| formula | symmetry | method | result |
|---|---|---|---|
| GaAlP2 | Cm | DFT (r2SCAN) | cell volume 326.8 Å³; number of formula units Z 4 |
| Ni2Cu3Al3 | C2/m | DFT (PBEsol) | cell volume (Z = 2) 195.6 Å³ |
| FeCo2Pd | P4mm | PET-OMat-S (machine-learned potential) | cell volume (Z = 1) 49.31 Å³ |
| Mg6GeO8 | Fm-3m | DFT (PBEsol) | cell volume (Z = 4) 592.7 Å³ |
| Ga3N2 | Imm2 | DFT (r2SCAN) | cell volume 127.4 Å³; number of formula units Z 2 |
| 2H-WS2 | P63/mmc | rev-vdW-DF2 | cell volume (6 atoms) 107.9 Å³ |
| KTaO3 | Pm-3m | DFT-LDA | cell volume (5 atoms) 61.86 Å³ |
| Cd2Mg2SeTe3 | P3m1 | SevenNet-l3i5 (machine-learned potential) | cell volume (8 atoms) 268.9 Å³ |